crystal, symmetry, system, theory, remark, result, experiment
Co₆GeSi, P4/mmm, -, r2SCAN meta-GGA, -, distance to the convex hull 15 meV per atom; cohesive energy of the solid 4.74 eV/atom; total DOS at the Fermi energy 0.46 per eV per atom; bare electronic specific heat coefficient γ 8.64 mJ/(mol K²); ρ_calc 8.58 g cm⁻³, -
NiZn2, Cmcm, -, r2SCAN meta-GGA, -, distance to the convex hull 31 meV per atom; cohesive energy of the solid 2.72 eV/atom; total DOS at the Fermi energy 0.33 per eV per atom; bare electronic specific heat coefficient γ 2.34 mJ/(mol K²); ρ_calc 8.59 g cm⁻³, -
rock-salt BaSe, Fm-3m, -, r2SCAN meta-GGA, -, average linear thermal expansion coefficient at room temperature 13.63 ×10⁻⁶ K⁻¹; Grüneisen coefficient at a temperature of 300 K 1.435; heat capacity at room temperature under constant pressure 49.80 J/(mol K); third-law entropy at 298.15 K 91.16 J/(mol K), standard entropy 89.6 J/(mol K) (298 K)
SnIn₂Ni₂Sb, P4̄m2, -, PBEsol+DMFT, -, Sommerfeld constant 6.612 mJ/(mol K²), -
Rh₃MnMg₃, R3̄m, -, r2SCAN meta-GGA, -, distance to the convex hull 51 meV per atom; cohesive energy of the solid 3.93 eV/atom; total DOS at the Fermi energy 0.41 per eV per atom; bare electronic specific heat coefficient γ 6.72 mJ/(mol K²); ρ_calc 6.32 g cm⁻³, -
CoNbB₂, Pnma, "double counting: fixed, bands: pbesol, kelvin: 600", PBEsol+DMFT at 600 K with a fixed double counting, -, magnetic-ion PDOS normalized to the total DOS at the poorer DMFT gap edge (0 when the gap is absent or determined by a wide band) 0.00 %; electronic heat capacity coefficient by DMFT 4.64 mJ/(mol K²), -
CuV₇, Im3̄m, -, PBEsol+DMFT, -, Sommerfeld constant 31.456 mJ/(mol K²), -
Sc2RhGa3, P63/mmc, -, r2SCAN meta-GGA, -, distance to the convex hull 36 meV per atom; cohesive energy of the solid 4.48 eV/atom; total DOS at the Fermi energy 0.25 per eV per atom; bare electronic specific heat coefficient γ 3.54 mJ/(mol K²); ρ_calc 6.69 g cm⁻³, -
Sn₇Al₂Sr₅, C2/m, -, r2SCAN meta-GGA, -, distance to the convex hull 37 meV per atom; cohesive energy of the solid 3.35 eV/atom; total DOS at the Fermi energy 0.32 per eV per atom; bare electronic specific heat coefficient γ 10.4 mJ/(mol K²); ρ_calc 5.01 g cm⁻³; heat of formation with spin-orbit effects included -0.564 eV/atom, -
Ag₃PdCa₂, Cm, -, r2SCAN meta-GGA, -, distance to the convex hull 33 meV per atom; cohesive energy of the solid 3.18 eV/atom; total DOS at the Fermi energy 0.34 per eV per atom; bare electronic specific heat coefficient γ 4.74 mJ/(mol K²); ρ_calc 6.36 g cm⁻³, -
MgNb2Pd9, P4/mmm, -, r2SCAN meta-GGA, -, distance to the convex hull 18 meV per atom; cohesive energy of the solid 4.77 eV/atom; total DOS at the Fermi energy 0.23 per eV per atom; bare electronic specific heat coefficient γ 6.5 mJ/(mol K²); ρ_calc 10.6 g cm⁻³, -
ReCaN₂, P4/mmm, -, r2SCAN meta-GGA, -, distance to the convex hull 0.0 meV per atom; cohesive energy of the solid 5.61 eV/atom; total DOS at the Fermi energy 0.25 per eV per atom; bare electronic specific heat coefficient γ 2.40 mJ/(mol K²); ρ_calc 8.53 g cm⁻³; heat of formation with spin-orbit effects included -0.795 eV/atom, -
(001) AgV₄S₈ surface, I4̄m2, 9.6 Å thick film, PBEsol+DMFT, -, Sommerfeld constant 90.10 mJ/(mol K²), -
tantalum phosphide (TaP), P6̄m2, -, "a learned potential, harmonic, on a structure that the potential relaxed and DFT didn't", -, upper edge divided by lower edge of the lowest-frequency gap in the phonon spectrum computed with a machine-learning force field (1 without a gap) 1.59; zero-point vibrational energy (ZPVE) from a machine-learning interatomic potential 48.3 meV per atom; vibrational entropy at 298 K from a machine-learning potential 48.6 J/(mol K), -
MoOCl3, P21/c, -, r2SCAN+U+rVV10, -, molar heat capacity at constant volume at 50 K 35.0 J/(mol K); molar heat capacity at constant volume at 100 K 68.0 J/(mol K); molar heat capacity at constant volume at 200 K 98.0 J/(mol K); molar heat capacity at constant volume at 298 K 108.5 J/(mol K); molar heat capacity at constant volume at 600 K 119.0 J/(mol K); molar heat capacity at constant volume at 1000 K 122.5 J/(mol K), -
GaFe₂AgTe₄, I4̄2m, -, r2SCAN+rVV10, -, molar heat capacity at constant volume at 50 K 87.2 J/(mol K); molar heat capacity at constant volume at 100 K 147.2 J/(mol K); molar heat capacity at constant volume at 200 K 183.2 J/(mol K); molar heat capacity at constant volume at 298 K 192.0 J/(mol K); molar heat capacity at constant volume at 600 K 197.6 J/(mol K); molar heat capacity at constant volume at 1000 K 199.2 J/(mol K), -
In₂AgCa₆, P3̄m1, -, r2SCAN meta-GGA, -, distance to the convex hull 40 meV per atom; cohesive energy of the solid 2.61 eV/atom; total DOS at the Fermi energy 0.17 per eV per atom; bare electronic specific heat coefficient γ 3.69 mJ/(mol K²); ρ_calc 3.44 g cm⁻³, -
IrGd₂O₆, P2₁2₁2₁, -, r2SCAN meta-GGA, -, molar heat capacity at constant volume at 50 K 35.1 J/(mol K); molar heat capacity at constant volume at 100 K 81.0 J/(mol K); molar heat capacity at constant volume at 200 K 142.2 J/(mol K); molar heat capacity at constant volume at 298 K 175.5 J/(mol K); molar heat capacity at constant volume at 600 K 209.7 J/(mol K); molar heat capacity at constant volume at 1000 K 218.7 J/(mol K), -
Ni₇Pd₃ metallic glass, -, -, r2SCAN meta-GGA, a learned potential made the glass; some cells are partly ordered, D(E_F) 2.6 per eV per atom; unrenormalized Sommerfeld coefficient γ 7.3 ×10⁻⁴ k_B/K per atom, -
MgSc₃O, Pmmm, -, r2SCAN meta-GGA, -, distance to the convex hull 44 meV per atom; cohesive energy of the solid 4.61 eV/atom; total DOS at the Fermi energy 0.64 per eV per atom; bare electronic specific heat coefficient γ 7.55 mJ/(mol K²); ρ_calc 3.13 g cm⁻³, -
SrZrTeO6, P-31c, -, r2SCAN meta-GGA, -, molar heat capacity at constant volume at 50 K 31.5 J/(mol K); molar heat capacity at constant volume at 100 K 72.0 J/(mol K); molar heat capacity at constant volume at 200 K 133.2 J/(mol K); molar heat capacity at constant volume at 298 K 169.2 J/(mol K); molar heat capacity at constant volume at 600 K 207.0 J/(mol K); molar heat capacity at constant volume at 1000 K 217.8 J/(mol K), -
Ni5Ge, Cmmm, -, r2SCAN meta-GGA, -, distance to the convex hull 35 meV per atom; cohesive energy of the solid 4.65 eV/atom; total DOS at the Fermi energy 0.83 per eV per atom; bare electronic specific heat coefficient γ 11.70 mJ/(mol K²); ρ_calc 9.31 g cm⁻³, -
BiGa₄Sb₃, P4̄3m, -, r2SCAN meta-GGA, -, average linear thermal expansion coefficient at room temperature 6.681 ×10⁻⁶ K⁻¹; Grüneisen coefficient at a temperature of 300 K 0.758; heat capacity at room temperature under constant pressure 191.84 J/(mol K); third-law entropy at 298.15 K 316.88 J/(mol K), -
V₂CoS₆, C2/m, -, PBEsol+DMFT, -, Sommerfeld constant 20.727 mJ/(mol K²), -
Nb₃ZrC₄, R3̄m, -, r2SCAN meta-GGA, -, distance to the convex hull 9 meV per atom; cohesive energy of the solid 7.67 eV/atom; total DOS at the Fermi energy 0.34 per eV per atom; bare electronic specific heat coefficient γ 6.40 mJ/(mol K²); ρ_calc 7.44 g cm⁻³, -
Zn₂Ag₉Mg, P4/mmm, -, r2SCAN meta-GGA, -, distance to the convex hull 12 meV per atom; cohesive energy of the solid 2.59 eV/atom; total DOS at the Fermi energy 0.28 per eV per atom; bare electronic specific heat coefficient γ 7.9 mJ/(mol K²); ρ_calc 9.26 g cm⁻³, -
Al₉Ir₃Sc₂, Cmcm, -, r2SCAN meta-GGA, -, distance to the convex hull 0.0 meV per atom; cohesive energy of the solid 5.31 eV/atom; total DOS at the Fermi energy 0.33 per eV per atom; bare electronic specific heat coefficient γ 10.9 mJ/(mol K²); ρ_calc 6.80 g cm⁻³; heat of formation with spin-orbit effects included -0.891 eV/atom, -
EuGa2As2O7, R32, -, r2SCAN meta-GGA, -, phonon entropy S_ph(50 K) 37 J/(mol K); phonon entropy S_ph(100 K) 100 J/(mol K); phonon entropy S_ph(200 K) 208 J/(mol K); phonon entropy S_ph(298 K) 292 J/(mol K); phonon entropy S_ph(600 K) 470 J/(mol K); phonon entropy S_ph(1000 K) 616 J/(mol K), -
neodymium metaphosphate (NdP3O9), C222₁, -, r2SCAN meta-GGA, -, molar heat capacity at constant volume at 50 K 39 J/(mol K); molar heat capacity at constant volume at 100 K 88 J/(mol K); molar heat capacity at constant volume at 200 K 160 J/(mol K); molar heat capacity at constant volume at 298 K 205 J/(mol K); molar heat capacity at constant volume at 600 K 274 J/(mol K); molar heat capacity at constant volume at 1000 K 303 J/(mol K), -
Sc₃BiTe₂, Cmcm, -, "r2SCAN+rVV10, harmonic, at constant volume", -, "C_v (r2SCAN, harmonic, T = 298 K) 143.4 J/(mol K)", -
VRuCoAl, P4mm, -, PBEsol+DMFT, -, Sommerfeld constant 17.080 mJ/(mol K²), -
GaZn₄Sc, P6/mmm, -, r2SCAN meta-GGA, -, distance to the convex hull 98 meV per atom; cohesive energy of the solid 2.36 eV/atom; total DOS at the Fermi energy 0.34 per eV per atom; bare electronic specific heat coefficient γ 4.80 mJ/(mol K²); ρ_calc 6.51 g cm⁻³, -